- Ga2CuIr (No. 123), cell parameters taken from IrCuAl2: PBEsol DOS near EF (about ±0.2 eV) 0.329 states/eV per atom, Fermi-surface average of vF 5.494 10⁵ m/s, orientationally averaged unscreened plasma frequency 5.137 eV, ωp (basal plane) 4.699 eV, Drude ħω_p (c-axis component) 5.918 eV, orientationally averaged ρλ figure of merit 13.29 10⁻¹⁶ Ω m²
- YSn3 (Pm-3m), on the lattice of YIn3: PBEsol DOS near EF (about ±0.2 eV) 0.532 states/eV per atom, Fermi-surface average of vF 7.438 10⁵ m/s, orientationally averaged unscreened plasma frequency 7.742 eV, orientationally averaged ρλ figure of merit 8.652 10⁻¹⁶ Ω m²
- B20-type rhodium monogermanide(001) slab, 12.1 Å thick layer: PBE DOS near EF (about ±0.2 eV) 0.520 states/eV per atom
- AuCaSb (No. 216): LDA DOS near EF (about ±0.2 eV) 0.071 states/eV per atom
- technetium (No. 225): LDA DOS near EF (about ±0.2 eV) 1.073 states/eV per atom, Fermi-surface average of vF 7.118 10⁵ m/s, G_Hill 152.0 GPa, isotropic Young's modulus in the Voigt–Reuss–Hill (VRH) scheme 396.9 GPa, stiffness matrix element C11 492.9 GPa, stiffness matrix element C12 263.9 GPa; vs measured: Tc (hcp, P63/mmc): shear modulus = 123 GPa (polycrystal, 298 K), Young's modulus = 322 GPa
- AgSb (No. 156): PW91 (remark: doubtful) DOS near EF (about ±0.2 eV) 0.372 states/eV per atom, Fermi-surface average of vF 9.200 10⁵ m/s
- SnSi2 (No. 74), +3% [100]/[001] shear strain: PBE DOS near EF (about ±0.2 eV) 0.137 states/eV per atom, energy difference ΔE with respect to the unstrained lattice 3.465 meV atom⁻¹, shear stress 1.467 GPa
- WMoCAl (No. 156): PBE DOS near EF (about ±0.2 eV) 0.617 states/eV per atom, Fermi-surface average of vF 3.326 10⁵ m/s
- Cu2AgNi (No. 139): PBE (remark: doubtful) DOS near EF (about ±0.2 eV) 0.460 states/eV per atom
- rock-salt SnAs (Fm-3m): WC DOS near EF (about ±0.2 eV) 0.320 states/eV per atom, Fermi-surface average of vF 14.82 10⁵ m/s
- δ′-niobium(III) nitride (No. 194): SCAN DOS near EF (about ±0.2 eV) 0.187 states/eV per atom, Fermi-surface average of vF 4.412 10⁵ m/s
- HfTiGe2Si2 (F222): PBE DOS near EF (about ±0.2 eV) 0.340 states/eV per atom